* PrAlO3(10-14) with a Ga2Se3(010) overlayer: r²SCAN+rVV10 interfacial work of separation 0.72 J m⁻², shortest interatomic distance across the interface 1.93 Å, interfacial dipole shift 0.75 eV
* CrSBr(001) with a SrHg(110) overlayer: r²SCAN+rVV10 (remark: this method failed a lab check: work of separation) interfacial work of separation 0.95 J m⁻²
* Pbam PbZrO3(001) on I4/mmm SnF4(001): r²SCAN+rVV10 interfacial work of separation 0.627 J m⁻², shortest interatomic distance across the interface 2.28 Å, interfacial dipole shift -1.70 eV
* Ru(0001)–bismite-type Bi2O3(−101) interface: r²SCAN+rVV10 (remark: this method failed a lab check: a work of adhesion's change between two substrates) interfacial work of separation 1.48 J m⁻², adhesion work (no more than twice the surface energy of the metal) 1.48 J m⁻², Young contact angle θY 123 degrees
* Pm-3m RuAl(100) on P63mc InN(11-20): r²SCAN+rVV10 (remark: this method failed a lab check: work of separation) interfacial work of separation 3.52 J m⁻²
* GdNbO4(110) with a hexagonal GaN(10-10) overlayer: r²SCAN+rVV10 interfacial work of separation 1.53 J m⁻², shortest interatomic distance across the interface 1.88 Å, interfacial dipole shift 1.94 eV
* P63/mmc Re(10-10) on I4/mmm Sr2TiO4(001): r²SCAN+rVV10 (remark: this method failed a lab check: work of separation) interfacial work of separation 1.46 J m⁻²
* Pm-3m RuAl(110) on Fm-3m TbN(100): r²SCAN+rVV10 (remark: this method failed a lab check: work of separation) interfacial work of separation 1.78 J m⁻²
* RbH(100) with a ZrB2(10-11) overlayer: r²SCAN+rVV10 (remark: this method failed a lab check: work of separation) interfacial work of separation 0.726 J m⁻²
* ZnO(10-10) with a MgTi2O5(110) overlayer: r²SCAN+rVV10 interfacial work of separation 1.81 J m⁻², shortest interatomic distance across the interface 2.02 Å, interfacial dipole shift -0.0686 eV
* Sc2O2S(0001) with a SnSe(010) (Cmcm) overlayer: r²SCAN+rVV10 interfacial work of separation 0.44 J m⁻², shortest interatomic distance across the interface 3.03 Å, interfacial dipole shift -0.10 eV
* Ti3Al(0001) with a NiSb2(010) overlayer: r²SCAN+rVV10 interfacial work of separation 2.42 J m⁻², shortest interatomic distance across the interface 2.60 Å, contact potential difference Φ(NiSb2) − Φ(Ti3Al) 0.50 eV
* Fddd Ag2SO4(001) on R-3m GeSb2Te4(0001): r²SCAN+rVV10 interfacial work of separation 0.39 J m⁻², shortest interatomic distance across the interface 2.90 Å, interfacial dipole shift 1.05 eV
* Na2PtO2(001) with a Cu3VSe4(110) overlayer: r²SCAN+rVV10 interfacial work of separation 0.965 J m⁻², shortest interatomic distance across the interface 1.84 Å, interfacial dipole shift 0.788 eV
* Nb(110)–wurtzite-type BeO(11−20) interface: r²SCAN+rVV10 (remark: this method failed a lab check: a work of adhesion's change between two substrates) interfacial work of separation 1.31 J m⁻², adhesion work (no more than twice the surface energy of the metal) 1.31 J m⁻², Young contact angle θY 118 degrees
* Pm-3m SrTiO3(110) on F-43m SiGe(110): r²SCAN+rVV10 interfacial work of separation 1.80 J m⁻², shortest interatomic distance across the interface 1.71 Å, interfacial dipole shift -1.23 eV